Computed values

- monoclinic Ta$_2$RuPd$_6$ (C2/m): r2SCAN electrons per atom (filled shells, Ta 5d) 3.7, band centre from the Fermi level (filled shells, Ta 5d) -3.25 eV, electrons per atom (filled shells, Ru 4d) 7.4, band centre from the Fermi level (filled shells, Ru 4d) -2.66 eV, electrons per atom (filled shells, Pd 4d) 9.2, band centre from the Fermi level (filled shells, Pd 4d) -3.36 eV
- Sr2Cu3AuGe4 (P-4m2): r2SCAN electrons per atom (filled shells, Ge 4p) 3.3, band centre from the Fermi level (filled shells, Ge 4p) -2.85 eV
- rhombohedral HgZrSe$_2$ (R$\bar{3}$m): r2SCAN+rVV10 electrons per atom (filled shells, Hg 5d) 10, band centre from the valence band top (filled shells, Hg 5d) -5.01 eV, electrons per atom (filled shells, Zr 4d) 2.7, electrons per atom (filled shells, Se 4p) 4.5, band centre from the valence band top (filled shells, Se 4p) -2.77 eV
- monoclinic NaSb(PO$_4$)$_2$ (C2/m): r2SCAN electrons per atom (filled shells, O 2p) 5.0, band centre from the valence band top (filled shells, O 2p) -3.21 eV
- tetragonal KLiMnSe$_2$ (I$\bar{4}$m2): r2SCAN electrons per atom (filled shells, K 3p) 6.0, band centre from the valence band top (filled shells, K 3p) -14.01 eV, electrons per atom (filled shells, Mn 3d) 5.4, band centre from the valence band top (filled shells, Mn 3d) -2.57 eV, electrons per atom (filled shells, Se 4p) 5.2, band centre from the valence band top (filled shells, Se 4p) -2.19 eV
- orthorhombic Na$_2$CdTiF$_8$ (Cmmm): r2SCAN electrons per atom (filled shells, Cd 4d) 9.9, band centre from the valence band top (filled shells, Cd 4d) -5.15 eV, electrons per atom (filled shells, Ti 3d) 1.7, band centre from the valence band top (filled shells, Ti 3d) -3.79 eV, electrons per atom (filled shells, F 2p) 5.6, band centre from the valence band top (filled shells, F 2p) -2.23 eV
- Ba2Pd4AuSb3 (P-4m2): r2SCAN electrons per atom (filled shells, Sb 5s) 1.7, band centre from the Fermi level (filled shells, Sb 5s) -9.59 eV, electrons per atom (filled shells, Sb 5p) 3.8, band centre from the Fermi level (filled shells, Sb 5p) -2.98 eV
- orthorhombic SmPtSn (Pnma): r2SCAN electrons per atom (filled shells, Sn 5p) 2.9, band centre from the Fermi level (filled shells, Sn 5p) -2.95 eV
- orthorhombic La$_2$Ni$_2$ZnGa$_3$ (Cmmm): r2SCAN electrons per atom (filled shells, La 5d) 2.2, band centre from the Fermi level (filled shells, La 5d) -2.19 eV, electrons per atom (filled shells, La 4f) 0.2, band centre from the Fermi level (filled shells, La 4f) -1.44 eV, electrons per atom (filled shells, Ni 3d) 8.9, band centre from the Fermi level (filled shells, Ni 3d) -1.88 eV
- Co2RuInC (P4/mmm): r2SCAN electrons per atom (filled shells, Co 3d) 7.7, band centre from the Fermi level (filled shells, Co 3d) -2.31 eV, electrons per atom (filled shells, Ru 4d) 7.2, band centre from the Fermi level (filled shells, Ru 4d) -2.93 eV, electrons per atom (filled shells, In 5s) 1.1, band centre from the Fermi level (filled shells, In 5s) -7.18 eV
- monoclinic Ba$_2$Ru$_2$Ge$_2$C (C2/m): r2SCAN electrons per atom (filled shells, Ge 4p) 3.2, band centre from the Fermi level (filled shells, Ge 4p) -2.45 eV, electrons per atom (filled shells, C 2p) 3.1, band centre from the Fermi level (filled shells, C 2p) -3.81 eV
- Ag2NiCr2Se6 (C2/m): r2SCAN electrons per atom (filled shells, Ag 4d) 9.8, band centre from the Fermi level (filled shells, Ag 4d) -3.95 eV, electrons per atom (filled shells, Ni 3d) 8.6, band centre from the Fermi level (filled shells, Ni 3d) -2.74 eV, electrons per atom (filled shells, Cr 3d) 4.7, band centre from the Fermi level (filled shells, Cr 3d) -2.30 eV